compound; space group; system; method; remark; result
orthorhombic HfO2; Pca2_1; pair made of the hydrogen interstitial and the hydrogen interstitial; r2SCAN meta-GGA; -; "transition level above valence band (+2/0) 2.99 eV; transition level above valence band (0/-2) 3.27 eV"
monoclinic InAl2N3; Cc; conduction electrons; r2SCAN with spin–orbit coupling; -; "Seebeck coefficient at 900 K (doping 1e+18 per cm³) -462 μV/K; Seebeck coefficient at 900 K (doping 1e+19 per cm³) -268 μV/K; Seebeck coefficient at 900 K (doping 1e+20 per cm³) -106 μV/K"
cubic LaCd(110)/orthorhombic Sr2Nb2O7(010); -; -; r2SCAN+rVV10 with HSE06 band edges; this method failed a lab check: a barrier's change between two metals on one substrate; "electron barrier -0.11 eV; hole barrier 4.16 eV"
orthorhombic RbAuUSeS2; Cmcm; -; r2SCAN+rVV10; -; electron effective mass 3.50 m_e
tetragonal NiRu2Pt2; I4/mmm; -; r2SCAN meta-GGA; -; "plasma frequency 6.47 eV; rms Fermi velocity 4.62 ×10⁵ m/s; resistivity times mean free path 5.89 ×10⁻¹⁶ Ω m²; lowest plasma frequency 4.77 eV; highest plasma frequency 7.17 eV; resistivity times mean free path along best axis 4.79 ×10⁻¹⁶ Ω m²"
tetragonal LaScGe; I4/mmm; -; DFT (PBEsol); -; magnetic moment 0.0 μB/atom
monoclinic YIrAl11; C2/m; -; r2SCAN meta-GGA; -; "absorption of a small sphere in water (400 to 700 nm) 9.2 μm²/μm³; absorption of a small sphere in water (700 to 1350 nm) 2.3 μm²/μm³"
trigonal CaTiN2O8; P-3; -; MACE-MPA-0 (machine-learned potential); -; volume 11 Å³/atom